Hg2ZnS3 (space group P3m1) was studied in HSE06+SOC, where its σ$_{a}$/τ (undoped, 600 K) equals 0.00049 ×10¹⁸ per Ω m s, its σ$_{a}$/τ (undoped, 900 K) equals 0.019 ×10¹⁸ per Ω m s, its σ$_{c}$/τ (undoped, 600 K) equals 0.00043 ×10¹⁸ per Ω m s and its σ$_{c}$/τ (undoped, 900 K) equals 0.017 ×10¹⁸ per Ω m s.
monoclinic GaSrBaGeN (space group P2$_{1}$/m) was studied in HSE06+SOC, where its undoped electrical conductivity normalised by relaxation time τ (third principal axis, 300 K) equals 0.00063 ×10¹⁸ per Ω m s, its undoped electrical conductivity normalised by relaxation time τ (third principal axis, 600 K) equals 0.062 ×10¹⁸ per Ω m s and its undoped electrical conductivity normalised by relaxation time τ (third principal axis, 900 K) equals 0.35 ×10¹⁸ per Ω m s.
Within r2SCAN+SOC, Ag2HgGeTe2S2 (space group C2) (remark: The undoped crystal's own electrons and holes change the coefficient by 10 μV/K or more up to 10¹⁹ per cm³ at 600 K and up to 10²⁰ at 900 K, and the second set's often at heavier doping and lower temperature too. Those values, of which some even have their sign reversed, hang on the gap, and on giving electrons and holes the same relaxation time. r2SCAN usually makes a gap too narrow. HSE06 gives these bands a gap of 0.75 eV) is found to have an undoped electrical conductivity normalised by relaxation time τ (third principal axis, 300 K) of 0.0013 ×10¹⁸ per Ω m s, an undoped electrical conductivity normalised by relaxation time τ (third principal axis, 600 K) of 0.11 ×10¹⁸ per Ω m s and an undoped electrical conductivity normalised by relaxation time τ (third principal axis, 900 K) of 0.67 ×10¹⁸ per Ω m s.
Within r2SCAN+SOC, Ruddlesden–Popper Cs2SnI2Cl2 (space group I4/mmm) is found to have a σ$_{a}$/τ (undoped, 900 K) of 0.0011 ×10¹⁸ per Ω m s and a σ$_{c}$/τ (undoped, 900 K) of 1.1e-06 ×10¹⁸ per Ω m s.
Within r2SCAN+SOC, monoclinic niobium diphosphide (space group C2/m) (remark: The undoped crystal's own electrons and holes change the coefficient by 10 μV/K or more up to 10²⁰ per cm³ at 300 K, up to 10²¹ at 600 K and up to 10²¹ at 900 K, and the second set's often at heavier doping and lower temperature too. Those values, of which some even have their sign reversed, hang on the overlap, and on giving electrons and holes the same relaxation time. r2SCAN can close a real gap. HSE06 gives these bands no gap) is found to have a σ/τ (undoped, 300 K) of 21 ×10¹⁸ per Ω m s, a σ/τ (undoped, 600 K) of 26 ×10¹⁸ per Ω m s and a σ/τ (undoped, 900 K) of 33 ×10¹⁸ per Ω m s.
Within r2SCAN+SOC, AlTaS4 (space group P2/m) (remark: The undoped crystal's own electrons and holes change the coefficient by 10 μV/K or more up to 10¹⁸ per cm³ at 300 K, up to 10²⁰ at 600 K and up to 10²⁰ at 900 K, and the second set's often at heavier doping and lower temperature too. Those values, of which some even have their sign reversed, hang on the gap, and on giving electrons and holes the same relaxation time. r2SCAN usually makes a gap too narrow. HSE06 gives these bands a gap of 0.55 eV) is found to have an undoped electrical conductivity normalised by relaxation time τ (third principal axis, 300 K) of 0.021 ×10¹⁸ per Ω m s, an undoped electrical conductivity normalised by relaxation time τ (third principal axis, 600 K) of 0.47 ×10¹⁸ per Ω m s and an undoped electrical conductivity normalised by relaxation time τ (third principal axis, 900 K) of 1.7 ×10¹⁸ per Ω m s.
Within HSE06+SOC, monoclinic Sc$_{3}$YS$_{6}$ (space group P2$_{1}$/m) is found to have a σ/τ (undoped, 900 K) of 0.00034 ×10¹⁸ per Ω m s.
Within r2SCAN+SOC, monoclinic In$_{2}$Ag$_{2}$TeSe$_{3}$ (space group C2) (remark: The undoped crystal's own electrons and holes change the coefficient by 10 μV/K or more up to 10¹⁸ per cm³ at 600 K and up to 10¹⁹ at 900 K, and the second set's often at heavier doping and lower temperature too. Those values, of which some even have their sign reversed, hang on the gap, and on giving electrons and holes the same relaxation time. r2SCAN usually makes a gap too narrow. HSE06 gives these bands a gap of 0.85 eV) is found to have an undoped electrical conductivity normalised by relaxation time τ (third principal axis, 300 K) of 0.00057 ×10¹⁸ per Ω m s, an undoped electrical conductivity normalised by relaxation time τ (third principal axis, 600 K) of 0.069 ×10¹⁸ per Ω m s and an undoped electrical conductivity normalised by relaxation time τ (third principal axis, 900 K) of 0.44 ×10¹⁸ per Ω m s.
Within HSE06+SOC, hexagonal ordered W$_{0.75}$Mo$_{0.25}$S$_{2}$ (space group P$\bar{6}$m2) is found to have a σ$_{a}$/τ (undoped, 600 K) of 2.1e-05 ×10¹⁸ per Ω m s and a σ$_{a}$/τ (undoped, 900 K) of 0.0025 ×10¹⁸ per Ω m s.
LiNbO3-type ZnPbO$_{3}$ was studied in HSE06+SOC, where its σ$_{a}$/τ (undoped, 900 K) equals 0.011 ×10¹⁸ per Ω m s and its σ$_{c}$/τ (undoped, 900 K) equals 0.011 ×10¹⁸ per Ω m s.
Within HSE06+SOC, rhombohedral Sr$_{3}$GeN$_{3}$ (space group R$\bar{3}$) is found to have a σ$_{a}$/τ (undoped, 600 K) of 0.0027 ×10¹⁸ per Ω m s, a σ$_{a}$/τ (undoped, 900 K) of 0.062 ×10¹⁸ per Ω m s, a σ$_{c}$/τ (undoped, 600 K) of 0.0039 ×10¹⁸ per Ω m s and a σ$_{c}$/τ (undoped, 900 K) of 0.085 ×10¹⁸ per Ω m s.
monoclinic SnZnAg$_{2}$TeS$_{3}$ (space group Cm) was studied in r2SCAN+SOC (remark: The undoped crystal's own electrons and holes change the coefficient by 10 μV/K or more up to 10¹⁹ per cm³ at 600 K and up to 10²⁰ at 900 K, and the second set's often at heavier doping and lower temperature too. Those values, of which some even have their sign reversed, hang on the gap, and on giving electrons and holes the same relaxation time. r2SCAN usually makes a gap too narrow. HSE06 gives these bands a gap of 0.89 eV), where its σ/τ (undoped, 300 K) equals 0.0027 ×10¹⁸ per Ω m s, its σ/τ (undoped, 600 K) equals 0.22 ×10¹⁸ per Ω m s and its σ/τ (undoped, 900 K) equals 1.1 ×10¹⁸ per Ω m s.